Calculations on the Cu<sub>3</sub>Sn(001)/TiSi(001) interface with r2SCAN+rVV10 yield an ideal work of separation of 2.29 J/m^2, a minimum atom–atom distance between film and substrate of 2.20 angstrom and a ΔΦ (Cu<sub>3</sub>Sn relative to TiSi) of 0.558 eV.
With r2SCAN+rVV10, we obtain for the Rb<sub>2</sub>Te(110)/SrSnO<sub>3</sub>(001) interface an ideal work of separation of 0.86 J/m^2, a minimum atom–atom distance between film and substrate of 2.76 angstrom and a dipole potential step across the interface of -1.32 eV.
With r2SCAN+rVV10, we obtain for the AlSb(111)B/MgAl<sub>2</sub>C<sub>2</sub>(0001) interface an ideal work of separation of 1.06 J/m^2, a minimum atom–atom distance between film and substrate of 2.12 angstrom and a dipole potential step across the interface of 1.54 eV.
Calculations on P63/mmc Os(0001) on Pm-3m RuAl(111) with r2SCAN+rVV10 yield an ideal work of separation of 4.87 J/m^2, a minimum atom–atom distance between film and substrate of 2.46 angstrom and a ΔΦ (Os relative to RuAl) of 0.73 eV.
With r2SCAN+rVV10, we obtain for the BiTaO<sub>4</sub>(010)/YScO<sub>3</sub>(110) interface an ideal work of separation of 1.31 J/m^2, a minimum atom–atom distance between film and substrate of 2.19 angstrom and a dipole potential step across the interface of 0.17 eV.
Calculations on the TbTe(100)/MgB<sub>4</sub>(100) interface with r2SCAN+rVV10 (remark: this method failed a lab check: work of separation) yield an ideal work of separation of 1.51 J/m^2.
Calculations on Cmcm LaRh(010) on F-43m HoAuSn(110) with r2SCAN+rVV10 (remark: this method failed a lab check: work of separation) yield an ideal work of separation of 1.79 J/m^2.
Calculations on the Zn(0001)–YAlO<sub>3</sub>(001) (orthorhombic perovskite structure) interface with r2SCAN+rVV10 (remark: this method failed a lab check: a work of adhesion's change between two substrates) yield an ideal work of separation of 0.79 J/m^2, a work of adhesion (capped at twice the metal surface energy) of 0.79 J/m^2 and an angle of contact of 69 deg.
With r2SCAN+rVV10, we obtain for the Cu<sub>2</sub>SnTe<sub>3</sub>(010)/YAlO<sub>3</sub>(001) interface (remark: this method failed a lab check: work of separation) an ideal work of separation of 0.43 J/m^2.
With r2SCAN+rVV10, we obtain for the cubic ZrO<sub>2</sub>(110)/NaTmS<sub>2</sub>(10-14) interface an ideal work of separation of 0.895 J/m^2, a minimum atom–atom distance between film and substrate of 2.22 angstrom and a dipole potential step across the interface of -0.860 eV.
With r2SCAN+rVV10, we obtain for Fm-3m HfC(100) on Pm-3m HoTl(100) an ideal work of separation of 2.62 J/m^2, a minimum atom–atom distance between film and substrate of 2.40 angstrom and a ΔΦ (HfC relative to HoTl) of 0.64 eV.
With r2SCAN+rVV10, we obtain for Pm-3m LuMg(100) on Pnna GeAsSe(001) (remark: this method failed a lab check: work of separation) an ideal work of separation of 3.80 J/m^2.
Calculations on the TiTe<sub>2</sub>(0001)/KH(110) interface with r2SCAN+rVV10 (remark: this method failed a lab check: work of separation) yield an ideal work of separation of 0.288 J/m^2.
Calculations on the Ta<sub>5</sub>N<sub>6</sub>(0001)/V<sub>2</sub>GaC(0001) interface with r2SCAN+rVV10 yield an ideal work of separation of 2.88 J/m^2, a minimum atom–atom distance between film and substrate of 2.89 angstrom and a ΔΦ (Ta<sub>5</sub>N<sub>6</sub> relative to V<sub>2</sub>GaC) of -0.88 eV.
Calculations on the CaMnO<sub>3</sub>(001)/AlP(110) interface with r2SCAN+rVV10 yield an ideal work of separation of 2.04 J/m^2, a minimum atom–atom distance between film and substrate of 1.76 angstrom and a dipole potential step across the interface of -0.61 eV.
Calculations on the TiN(001)–TiO2-terminated BaTiO<sub>3</sub>(001) (cubic perovskite structure) interface with r2SCAN+rVV10 (remark: this method failed a lab check: a work of adhesion's change between two substrates) yield an ideal work of separation of 1.74 J/m^2, a work of adhesion (capped at twice the metal surface energy) of 1.74 J/m^2 and an angle of contact of 91.4 deg.